DFT results

Formula; Symmetry; Functional; Density of states at the Fermi energy [per eV per atom]
KLi6RhO6; R-3m; DFT-r2SCAN; 0.20
Sc2Pd9In; P4/mmm; DFT-r2SCAN; 0.59
Y2Rh3Zn; P6_3/mmc; DFT-r2SCAN; 0.79
Ca12MgCu5; Immm; DFT-r2SCAN; 0.82
cubic Laves phase DyMn2; -; DFT-r2SCAN; 0.68
LaMg5Pd2; Immm; DFT-r2SCAN; 0.57
Ta4CuSi; I422; DFT-r2SCAN; 0.53
Sr2Mg16Zn; R3m; DFT-r2SCAN; 0.45
TmNi2Ge2; I4/mmm; DFT-r2SCAN; 0.59
NiZnGa; Amm2; DFT-r2SCAN; 0.39
PdV4Se8; F-43m; DFT-r2SCAN; 0.60
SrPuI4; C2/m; r2SCAN+rVV10; 0.099
Ni9Ga2Al; P4/mmm; DFT-r2SCAN; 0.51
YMgCo4; F-43m; DFT-r2SCAN; 1.08
MgPd6As2; C2/m; DFT-r2SCAN; 0.43
Sc3TiAs4; Cmmm; DFT-r2SCAN; 0.32